First-principles data

LiMgZrN2 [P3m1, No. 156] by r²SCAN -> volumetric mass density 4.60 g/cm3, atomization energy per atom 4.80 eV per atom, DOS at the Fermi level 0.25 per eV per atom
4H polytype of SiC containing 10^18 Al dopant atoms/cm³ after growth at 1400 °C with anion share 1 by r2SCAN (remark: an upper limit) -> log10 of the compensating charge density in e/cm³ 12
Pt6Cu2B [Fm-3m] by GGA-PBE -> atomic volume 14.4 A^3/atom
NbS2I2 [C2/m] by r2SCAN+D4 -> volumetric mass density 4.62 g/cm3
Al3AsSb2 [P3m1, No. 156], +1.5% [0001] uniaxial strain by GGA-PBEsol -> lowest Γ-point phonon frequency excluding acoustic modes (imaginary reported as negative) 45.74 cm-1, κ_l,avg (300 K) 27.81 W/m-K, κ_L (⊥ c, 300 K) 30.25 W/m-K, c-axis component of the lattice thermal conductivity tensor at 300 K 22.94 W/m-K, isotropic average of the lattice thermal conductivity tensor at 300 K in the absence of isotopic disorder 28.25 W/m-K
WNi [Pm-3m, No. 221] by revPBE (remark: doubtful: the cell is unstable against strain in DFT) -> C11 137.9 GPa, C12 333.6 GPa, C44 95.53 GPa
NaPdSn [I-42m, No. 121] by r²SCAN -> volumetric mass density 5.74 g/cm3, ΔE vs. competing phases 29 meV per atom, atomization energy per atom 3.22 eV per atom, DOS at the Fermi level 0.08 per eV per atom
LiTaWO6 [R3, No. 146] by r²SCAN -> volumetric mass density 7.46 g/cm3, atomization energy per atom 6.49 eV per atom
K2PtBr4 (potassium tetrabromoplatinate(II)) [P4/mmm, No. 123], biaxial ε_∥ = +2%, (001) plane by PET-MAD-S 1.6 (machine-learned potential) -> strain energy E_s 2.250 meV per atom, average in-plane stress (tensile positive) 0.492 GPa
ZrTaC2 [P-6m2] by GGA-PBEsol (remark: doubtful) -> room-temperature resistivity 38.9 micro-ohm cm
InBN2 [P3m1, No. 156] by revPBE -> CBM effective mass 0.15 m0
CsFeF3 [C2/c, No. 15], double counting: following, kelvin: 600 by PBEsol+DMFT at 600 K, paramagnetic -> energy gap from paramagnetic DMFT 5.1 eV, largest dynamically screened local magnetic moment along a single axis in the paramagnetic phase (DMFT) 3.9 μ_B, largest single-axis instantaneous local moment from dynamical mean-field theory 3.93 μ_B